Simulation summary

compound  symmetry  case  functional  result
Pb2HgO2I2  C2/m  -  r2SCAN+rVV10  nearest neighbours (Hg–O) 2.07 Å; nearest neighbours (Pb–O) 2.34 Å; nearest neighbours (Hg–I) 3.29 Å
MoZn  I4/mmm, #139  (100) in-plane biaxial strain of -2%  r2SCAN+rVV10  volume 14.3 Å³ per atom
C4H8Cl2NpO3  C2/c  -  r2SCAN+rVV10  bulk modulus 16 GPa
Ba3InGa4  C2/m  -  r²SCAN  electrons per atom (filled shells, Ga 4s) 1.3; band centre from the Fermi level (filled shells, Ga 4s) -5.76 eV; electrons per atom (filled shells, Ga 4p) 2.4; band centre from the Fermi level (filled shells, Ga 4p) -2.43 eV